DFT results

Calculations on Ta2Ti2O9/4H-SiC with r2SCAN meta-GGA (remark: a learned potential made the glass) yield a dielectric layer mass density of 5.25 g/cm^3 and an electronic contribution to the insulator's dielectric constant of 4.21.

Calculations on BeO/InP with r2SCAN meta-GGA (remark: a learned potential made the glass; this method failed its lab check) yield a dielectric layer mass density of 2.383 g/cm^3 and an electronic contribution to the insulator's dielectric constant of 2.650.

Calculations on amorphous Zr1O1.71N0.19 on monolayer WSe2 with r2SCAN meta-GGA (remark: a learned potential made the glass; this method failed its lab check) yield a dielectric layer mass density of 5.186 g/cm^3 and an electronic contribution to the insulator's dielectric constant of 4.748.

With r2SCAN meta-GGA, we obtain for Ho0.6Ge0.4O1.7/4H-SiC (remark: a learned potential made the glass) a dielectric layer mass density of 6.813 g/cm^3 and an electronic contribution to the insulator's dielectric constant of 3.388.

With r2SCAN meta-GGA, we obtain for Al2Hf2O7/InGaAs2 (remark: a learned potential made the glass; this method failed its lab check) a dielectric layer mass density of 6.537 g/cm^3 and an electronic contribution to the insulator's dielectric constant of 3.517.

With r2SCAN meta-GGA, we obtain for B0.6Dy0.4O0.91N0.39/4H-SiC (remark: a learned potential made the glass) a dielectric layer mass density of 5.282 g/cm^3 and an electronic contribution to the insulator's dielectric constant of 3.423.

Calculations on Si0.7Mg0.3O1.03N0.44/MoS2 monolayer with r2SCAN meta-GGA (remark: a learned potential made the glass; this method failed its lab check) yield a dielectric layer mass density of 2.603 g/cm^3 and an electronic contribution to the insulator's dielectric constant of 2.742.

With r2SCAN meta-GGA, we obtain for Dy0.8Al0.2O1.5/MoS2 monolayer (remark: a learned potential made the glass; this method failed its lab check) a dielectric layer mass density of 7.389 g/cm^3 and an electronic contribution to the insulator's dielectric constant of 3.602.